Simulation summary

Formula  Symmetry  Functional  Mean αL (100 K) [10⁻⁶/K]  Mean αL (200 K) [10⁻⁶/K]  Mean αL (300 K) [10⁻⁶/K]  Mean αL (400 K) [10⁻⁶/K]  Mean αL (500 K) [10⁻⁶/K]  Mean αL (700 K) [10⁻⁶/K]
Ba1 Nb7 O9  P4/mmm, #123  r²SCAN  2.8  5.0  6.2  6.8  7.1  7.4